Simulation summary

## Zn$_2$MgP$_2$ (F-43m, cubic)
HSEsol results
total spin moment per formula unit: 0.00 μB

## NbTiO$_4$ (I-4m2, tetragonal)
PBE results
total spin moment per formula unit: 0.62 μB

## ReON (R3m, rhombohedral)
PBE results
total spin moment per formula unit: 0.00 μB

## CuRhDy (Imma, orthorhombic)
r²SCAN results
remark: 4f moments left out
total spin moment per formula unit: 0.00 μB

## IrLa$_2$S$_5$ (Pbam, orthorhombic)
r²SCAN results
total spin moment per formula unit: 0.60 μB

## PdNi$_3$ (Pmma, orthorhombic)
r²SCAN results
total spin moment per formula unit: 2.67 μB

## ScCu$_3$O$_6$ (Cmmm, orthorhombic)
r2SCAN+U+rVV10 results
total spin moment per formula unit: 0.00 μB

## Al$_{12}$SrO$_{19}$ (P6$_3$/mmc, hexagonal)
r2SCAN+rVV10 results
total spin moment per formula unit: 0.00 μB

## Si$_9$O$_{20}$H$_4$ (I-4, tetragonal)
r2SCAN+rVV10 results
total spin moment per formula unit: 0.00 μB

## TaMnNi6 (P4/mmm)
BEEF-vdW results
total spin moment per formula unit: 4.47 μB

## Cu$_2$Co (I4/mmm, tetragonal)
LDA results
remark: another spin order may be lower
total spin moment per formula unit: 1.55 μB

## Zn$_2$CoY$_3$ (P4/mmm, tetragonal)
LDA results
total spin moment per formula unit: 0.18 μB

## In$_3$Co$_2$Ta$_3$ (P-62m, hexagonal)
r²SCAN results
remark: another spin order may be lower
total spin moment per formula unit: 2.22 μB

## cubic Fe1 Hf1 O6 Sr2 (Fm3̄m)
PBEsol+SOC results
remark: other calculations of this phase find no net moment
total spin moment per formula unit: 2.00 μB

## GaNaO$_2$ (R-3m, rhombohedral)
r²SCAN results
total spin moment per formula unit: 0.00 μB

## TiAlSmCaO$_6$ (Pc, monoclinic)
r²SCAN results
remark: 4f moments left out
total spin moment per formula unit: 0.00 μB